First-principles data

* UGeO4 (I41/amd), (100) surface, on: cation: r²SCAN+U energy of adsorption of H2O at a metal or metalloid ion site -0.71 eV
* Ni2Te3O8(111) surface (C2/c): r²SCAN+U energy of adsorption of H2O at a metal or metalloid ion site -0.93 eV, energy of adsorption of NH3 at a metal or metalloid ion site -1.05 eV, H2O adsorption energy minus NH3 adsorption energy on a metal/metalloid cation 0.12 eV
* Ti2WO6(11-1) surface (P-31m): r²SCAN+U energy of adsorption of H2O at a metal or metalloid ion site -1.67 eV, energy of adsorption of NH3 at a metal or metalloid ion site -1.88 eV, H2O adsorption energy minus NH3 adsorption energy on a metal/metalloid cation 0.21 eV